DFT results

With r2SCAN+U, we obtain for LiNiScV2O8 (space group Cm, monoclinic) an average volume per atom of 11.6 Å³/atom.